First-principles data

BLYP predicts that intermetallic Ta2Pt (I4/mcm, tetragonal) has a conventional cell volume of 221.4 Å³, a number of formula units Z of 4 and a volume per atom of 18.45 Å³.
PBE gives CuAu-I ordered InGaAs2 a conventional cell volume of 106.5 Å³, a number of formula units Z of 1 and a volume per atom of 26.63 Å³.
PBEsol predicts that silicon-XII has a conventional cell volume (hexagonal axes) of 427.4 Å³ and a number of atoms in the cell of 24.
r2SCAN predicts that intermetallic Rb2Au5In8 (P-3m1, trigonal) has a conventional cell volume of 424.6 Å³, a number of formula units Z of 1 and a volume per atom of 28.31 Å³.
EAM (force field) gives intermetallic Ta8W (I4/mmm, tetragonal) a conventional cell volume (18 atoms) of 318.9 Å³ and a volume per atom of 17.72 Å³.
r²SCAN+rVV10 predicts that B5PSe2S2 (P3m1, trigonal) has a conventional cell volume of 142.7 Å³, a number of formula units Z of 1 and a volume per atom of 14.27 Å³.
r²SCANh predicts that Tl2Hg3Te4 (thallium mercury telluride) (C2/c, monoclinic) has a conventional cell volume (36 atoms) of 1227 Å³ and a volume per atom of 34.07 Å³.
PET-OMat-S (machine-learned potential) predicts that Na2LiCa6N3S3 (C2/m, monoclinic) has a conventional cell volume (30 atoms) of 584.1 Å³.
optB88-vdW predicts that Al3InN4 (Cmmm) has a conventional cell volume (16 atoms) of 157.5 Å³.
PBEsol gives intermetallic Pt2RhCu3 (P4/mmm, tetragonal) a conventional cell volume of 78.33 Å³ and a number of formula units Z of 1.
r2SCAN gives Ta6GaAl3 (Amm2) a conventional cell volume of 332.6 Å³ and a number of formula units Z of 2.
r²SCAN+rVV10 gives K2InP2S7 (C2/m, monoclinic) a conventional cell volume (48 atoms) of 1216 Å³.